DFT results

r2SCAN+U gives SrFe2AmO6 [Pmn21] a magnetisation μ0M of 0.49 T.
HSE06 predicts that Ni4Li3O8 [C2/m] has a calculated minimum vertical gap between the valence and conduction bands of 2.26 eV.
r2SCAN+rVV10 predicts that the YCo5(0001)/hexagonal CdS(0001)A interface has a minimum atom–atom distance between film and substrate of 2.42 Å and an interface dipole Δ of -0.54 eV.
MGGAC gives Ir8Ge [I4/mmm] (+3% (110) biaxial strain, out-of-plane dimension fixed) a density of states N(E) averaged over approximately EF ± 0.2 eV of 1.156 states/eV per atom.
r2SCAN predicts that InNi2P [Pmmn] has a stiffness coefficient c11 of 205 GPa, a stiffness coefficient c12 of 117 GPa, a stiffness coefficient c13 of 100 GPa, a stiffness coefficient c22 of 169 GPa, a stiffness coefficient c23 of 101 GPa and a stiffness coefficient c33 of 172 GPa.
r2SCAN predicts that a (001) film of Zr3As2 (about 10 Å thick, with Ta for the outermost Zr) has a density of states N(E) averaged over approximately EF ± 0.2 eV of 0.691 states/eV per atom.
HSE06 gives LuGeAsTe4 [Pnma] a calculated minimum vertical gap between the valence and conduction bands of 0.63 eV.
r2SCAN+D3(BJ)-ATM gives a substitutional Ge impurity at the Ta site in β-trilithium tantalate [C2/c] (1 out of 4) a ΔE_sub of 7.0 eV.